{"compound": "BaZr3N4", "space_group": "P63/mmc", "method": "r²SCAN", "ratio of absorption cross-section to particle volume for a small sphere suspended in water at wavelengths of 400 to 700 nm [μm²/μm³]": 28, "ratio of absorption cross-section to particle volume for a small sphere suspended in water at wavelengths of 700 to 1350 nm [μm²/μm³]": 9.7}
{"compound": "Tc3Ru", "space_group": "P63/mmc", "method": "r²SCAN", "ratio of absorption cross-section to particle volume for a small sphere suspended in water at wavelengths of 400 to 700 nm [μm²/μm³]": 6.4, "ratio of absorption cross-section to particle volume for a small sphere suspended in water at wavelengths of 700 to 1350 nm [μm²/μm³]": 3.3}
{"compound": "CoPdPt", "space_group": "Cmcm", "method": "r²SCAN", "ratio of absorption cross-section to particle volume for a small sphere suspended in water at wavelengths of 400 to 700 nm [μm²/μm³]": 12, "ratio of absorption cross-section to particle volume for a small sphere suspended in water at wavelengths of 700 to 1350 nm [μm²/μm³]": 2.9}
{"compound": "NaCdIn2", "space_group": "Cmcm", "method": "r²SCAN", "ratio of absorption cross-section to particle volume for a small sphere suspended in water at wavelengths of 400 to 700 nm [μm²/μm³]": 11, "ratio of absorption cross-section to particle volume for a small sphere suspended in water at wavelengths of 700 to 1350 nm [μm²/μm³]": 4.2}
{"compound": "TiW6Cr", "space_group": "P4/mmm", "method": "r²SCAN", "ratio of absorption cross-section to particle volume for a small sphere suspended in water at wavelengths of 400 to 700 nm [μm²/μm³]": 11, "ratio of absorption cross-section to particle volume for a small sphere suspended in water at wavelengths of 700 to 1350 nm [μm²/μm³]": 4.0}
{"compound": "Sr3Ni2Sn3", "space_group": "C2/m", "method": "r²SCAN", "ratio of absorption cross-section to particle volume for a small sphere suspended in water at wavelengths of 400 to 700 nm [μm²/μm³]": 28, "ratio of absorption cross-section to particle volume for a small sphere suspended in water at wavelengths of 700 to 1350 nm [μm²/μm³]": 7.2}
{"compound": "Y2TaMnSi2", "space_group": "P-4m2", "method": "r²SCAN", "ratio of absorption cross-section to particle volume for a small sphere suspended in water at wavelengths of 400 to 700 nm [μm²/μm³]": 14, "ratio of absorption cross-section to particle volume for a small sphere suspended in water at wavelengths of 700 to 1350 nm [μm²/μm³]": 6.0}
{"compound": "ThCr2Si2-type SmCo2Si2", "method": "r²SCAN", "ratio of absorption cross-section to particle volume for a small sphere suspended in water at wavelengths of 400 to 700 nm [μm²/μm³]": 17, "ratio of absorption cross-section to particle volume for a small sphere suspended in water at wavelengths of 700 to 1350 nm [μm²/μm³]": 7.8}